| Crystal | Space group | Functional | Other spins edge below the valence band top [eV] | Other spins edge above the conduction band bottom [eV] |
|---|---|---|---|---|
| Rb3RuF6 | P-1 | r²SCAN | 0.38 | 1.54 |
| Tutton salt K$_2$Ni(SO$_4$)$_2$·6H$_2$O | - | r2SCAN+U | 0.28 | 0.59 |